cubic MgHf$_3$C$_4$ in No. 221 by HSE06 -> unit-cell volume (Z = 1) 99.86 Å³
tetragonal SrAgPO$_4$ in No. 82 by MACE-MPA-0 (machine-learned potential) -> unit-cell volume (14 atoms) 259.1 Å³
tetragonal Sc$_4$RuCo in No. 97 by PBEsol -> unit-cell volume 222.9 Å³, number of atoms in the cell 12
tetragonal Zr$_4$Ni$_4$LiAg in No. 83 by r²SCAN -> unit-cell volume 165.8 Å³, number of atoms in the cell 10, volume per atom 16.58 Å³
trigonal TlRhTe$_2$ in No. 164 by r2SCAN+rVV10 -> unit-cell volume (Z = 1) 107.5 Å³, volume per atom 26.88 Å³
galena (PbS) in No. 225 by HSE06+D3 -> unit-cell volume 202.4 Å³, number of atoms in the cell 8
rhombohedral Cs$_2$TiW$_3$O$_{12}$ in No. 166 by r²SCAN -> unit-cell volume (hexagonal axes) 813.2 Å³, number of atoms in the cell 54
orthorhombic Ti$_3$Al$_5$ in No. 47 by r²SCAN -> unit-cell volume (8 atoms) 126.6 Å³, volume per atom 15.83 Å³
orthorhombic InGa$_2$BSb$_4$ in No. 25 by PBEsol -> unit-cell volume (Z = 1) 215.7 Å³
tetragonal Nb$_5$Ir$_4$Au in No. 123 by r²SCAN -> unit-cell volume (10 atoms) 161.5 Å³
LiInSe2 in Pna21 by HSE06 -> unit-cell volume (16 atoms) 424.2 Å³, volume per atom 26.51 Å³
hexagonal ZrTaSi in No. 189 by SevenNet-l3i5 (machine-learned potential) -> unit-cell volume 162.5 Å³, number of atoms in the cell 9, volume per atom 18.06 Å³
monoclinic Cd$_3$Zn$_3$O$_2$Te$_4$ in No. 8 by MACE-MPA-0 (machine-learned potential) -> unit-cell volume 637.3 Å³, number of formula units Z 2
trigonal KRhSe$_2$ in No. 164 by OFR2 -> unit-cell volume (Z = 1) 90.31 Å³
Mg2Rh in I4/mmm by r²SCAN -> unit-cell volume 100.8 Å³, number of atoms in the cell 6
monoclinic IrPt$_4$Ni$_3$Si$_4$ in No. 6 by SevenNet-0 (machine-learned potential) -> unit-cell volume (12 atoms) 159.0 Å³, volume per atom 13.25 Å³
Na4PbO3 in Cc by MACE-MPA-0 (machine-learned potential) -> unit-cell volume (Z = 4) 577.6 Å³, volume per atom 18.05 Å³
hexagonal YZn$_3$Al$_2$ in No. 191 by optB88-vdW -> unit-cell volume (6 atoms) 108.2 Å³
hexagonal ZrCu$_3$ in No. 194 by AM05 -> unit-cell volume (8 atoms) 112.8 Å³, volume per atom 14.10 Å³
cubic TiTaMoCo in No. 216 by LDA -> unit-cell volume (Z = 4) 226.6 Å³
rhombohedral TiCo$_4$P in No. 160 by PBE -> unit-cell volume (hexagonal axes) 206.5 Å³, number of atoms in the cell 18, volume per atom 11.47 Å³
Zr4NiCu in P4/mmm by EAM (force field) -> unit-cell volume (6 atoms) 109.5 Å³
rhombohedral GaBAsSb in No. 160 by MACE-MPA-0 (machine-learned potential) -> unit-cell volume (hexagonal axes, 12 atoms) 243.1 Å³
rhombohedral Rb$_3$CeAc$_3$O$_8$ in No. 166 by r²SCAN -> unit-cell volume (hexagonal axes) 989.1 Å³, number of formula units Z 3